Computed values

Compound, Space group, Theory, Result
Pb4SnS3Te2, I4mm, PET-MAD-S 1.6 (machine-learned potential), conventional cell volume 599.0 Å³; number of formula units Z 2; volume per atom 29.95 Å³
Sc2CrN2O2, "P-6m2, hexagonal", DFT-PBEsol, conventional cell volume 76.26 Å³; number of atoms in the cell 7
Sr4Rh3C5, "C2/m, monoclinic", DFT-r2SCAN, conventional cell volume 456.7 Å³; number of formula units Z 2
Li3Ag, "Pm-3m, cubic", DFT-PBE, conventional cell volume 68.06 Å³; number of formula units Z 1
HfRu3B, "Pm-3m, cubic", AM05, conventional cell volume 66.99 Å³; number of atoms in the cell 5
BaSn3S4, "P21/m, monoclinic", r2SCAN+rVV10, conventional cell volume (16 atoms) 417.8 Å³; volume per atom 26.11 Å³
Zr2HfO6, "I4/mmm, tetragonal", DFT-r2SCAN, conventional cell volume (Z = 2) 195.8 Å³
SnGeS4, "I41/a, tetragonal", PBE+D3(BJ), conventional cell volume 569.1 Å³; number of formula units Z 4
Li3Sb, Fm-3m, revTPSS, conventional cell volume 272.8 Å³; number of atoms in the cell 16
cubic perovskite CaMoO3, -, DFT-PBEsol, conventional cell volume 59.75 Å³; number of formula units Z 1
Ru2WO6, P21/c, r2SCAN+U, conventional cell volume (Z = 4) 395.6 Å³
MnFeAu4Zn2, P4/mmm, DFT-PBEsol, conventional cell volume 121.3 Å³; number of formula units Z 1
EuPtGe, P213, MACE-MPA-0 (machine-learned potential), conventional cell volume 286.7 Å³; number of atoms in the cell 12
AlB2P3, "P3m1, trigonal", DFT-PBE, conventional cell volume (Z = 1) 87.26 Å³
ScPb2NbO6, "P4/mmm, tetragonal", DFT-PBEsol, conventional cell volume (10 atoms) 132.3 Å³
Cd5HgSSe5, R3, Stillinger-Weber (force field), conventional cell volume (hexagonal axes) 981.4 Å³; number of atoms in the cell 36; volume per atom 27.26 Å³
Ba4GeS5, "I4, tetragonal", DFT-PBEsol, conventional cell volume (Z = 2) 596.3 Å³; volume per atom 29.82 Å³
LaTi2BiO6, R32, MACE-MPA-0 (machine-learned potential), conventional cell volume (hexagonal axes) 377.9 Å³; number of formula units Z 3
BPS4 (boron thiophosphate), "P-42c, tetragonal", rev-vdW-DF2, conventional cell volume (Z = 2) 252.4 Å³
SrRhO3, "Pnma, orthorhombic", DFT-r2SCAN, conventional cell volume 242.6 Å³; number of formula units Z 4
In2Al5, R-3m, DFT-PBE, "conventional cell volume (hexagonal axes, 21 atoms) 416.2 Å³; volume per atom 19.82 Å³"
C10H9IN2O, P-1, rVV10, conventional cell volume (46 atoms) 490.3 Å³
SrCuO6I, "P312, trigonal", DFT-r2SCAN, conventional cell volume (9 atoms) 122.6 Å³; volume per atom 13.62 Å³
ScAuIn, "F-43m, cubic", DFT-r2SCAN, conventional cell volume (12 atoms) 275.2 Å³
AlAgTe2, P-421m, DFT (LDA), conventional cell volume (Z = 2) 196.6 Å³; volume per atom 24.58 Å³
Mg5TeSe4, "Immm, orthorhombic", DFT-PBEsol, conventional cell volume 426.8 Å³; number of formula units Z 2
Mn5GaAl4, "P4/mmm, tetragonal", DFT-PBEsol, conventional cell volume 123.6 Å³; number of formula units Z 1; volume per atom 12.36 Å³
NbSiC2, "P3m1, trigonal", SCAN, conventional cell volume 49.06 Å³; number of atoms in the cell 4
BaCaZnS3, Cmcm, PET-OMat-S (machine-learned potential), conventional cell volume (Z = 4) 604.3 Å³; volume per atom 25.18 Å³
Cd2Mg5O7, "R3m, rhombohedral", DFT-PBEsol, conventional cell volume (hexagonal axes) 548.2 Å³; number of formula units Z 3
NiAl (nickel monoaluminide), "P213, cubic", DFT-PBEsol, conventional cell volume (8 atoms) 95.88 Å³; volume per atom 11.99 Å³
La6MgGe, "Fm-3m, cubic", DFT-PBEsol, conventional cell volume 945.0 Å³; number of formula units Z 4